Calculated properties

Within PBEsol+DMFT, P₂ScTi₂Zr (I4mm) is found to have an electronic heat capacity coefficient γ of 13.344 mJ/(mol K²).
Cr₂FeGaN (P4/mmm) (+2.4% biaxial strain in the (001) plane, other dimensions held) was studied in PBEsol+DMFT, where its electronic heat capacity coefficient γ equals 47.975 mJ/(mol K²).
AuCoIr₂Y₂ (C2/m) was studied in PBEsol+DMFT, where its electronic heat capacity coefficient γ equals 28.146 mJ/(mol K²).
Cu₂GaPd₄Y (R3̄m) was studied in PBEsol+DMFT, where its electronic heat capacity coefficient γ equals 8.216 mJ/(mol K²).
Within PBEsol+DMFT, NiSb₂ (Fm3̄m) is found to have an electronic heat capacity coefficient γ of 2.823 mJ/(mol K²).
Within PBEsol+DMFT, Mg2NiGa3 (Pmm2) (on the lattice of Mg2PdGa3) is found to have an electronic heat capacity coefficient γ of 7.410 mJ/(mol K²).
Within PBEsol+DMFT, Al₄Cu₂Ni (I4/mmm) is found to have an electronic heat capacity coefficient γ of 3.955 mJ/(mol K²).
Within PBEsol+DMFT, 1T-Se₂Ti (+3.6% uniaxial strain along [11-20]) is found to have an electronic heat capacity coefficient γ of 1.545 mJ/(mol K²).
Within PBEsol+DMFT, IrCo3Si2 (Pmc21) is found to have an electronic heat capacity coefficient γ of 19.512 mJ/(mol K²).
Within PBEsol+DMFT, PbRh₂Sn₃ (Fmm2) is found to have an electronic heat capacity coefficient γ of 6.498 mJ/(mol K²).
Within PBEsol+DMFT, Cr₄FeNb₅(110) surface (P4/mmm) (4.3 Å film) is found to have an electronic heat capacity coefficient γ of 122.7 mJ/(mol K²).
Within PBEsol+DMFT, Y3Co7Ni2 (R-3m) is found to have an electronic heat capacity coefficient γ of 89.23 mJ/(mol K²).